Simulation summary

At the PBEsol level, NaLuS<sub>2</sub> (#166) shows a cell volume V (hexagonal axes, 12 atoms) of 254.0 Å³.

According to r2SCAN, CdSe2O5 (C2/c) has a unit cell volume (32 atoms) of 486.1 Å³ and a volume per atom of 15.19 Å³.

At the PBEsol level, CaMg3H4N4 (P2) shows a cell volume (12 atoms) of 124.8 Å³.

According to r2SCAN, CaAg2Ge2 (I4/mmm) has a unit cell volume (Z = 2) of 203.7 Å³.